Computed values

MACE-MPA-0 (machine-learned potential) predicts that Mg1 Mo1 O4 (C2/c) (remark: doubtful: it includes the strain energy of another functional's geometry) has a ΔE relative to Cmcm of 47.56 meV atom⁻¹.